Computed values

Ca$_{5}$Sb$_{3}$ (space group P6$_{3}$/mcm, #193) by r2SCAN+rVV10 => interband ε2 (3 eV) 14, interband ε2 (5 eV) 6.4